Calculated properties

band alignment (HSE06, as a correction to r2SCAN+U+rVV10) run on Ca2Ni3O8(100) slab (space group C2/m, #12) (remark: about 3.5 eV more on a face of like energy; a learned potential puts a cut that couldn't be used 0.40 J/m² lower) finished: HSE06 hole injection barrier from InP at the lowest-energy surface = -1.76 eV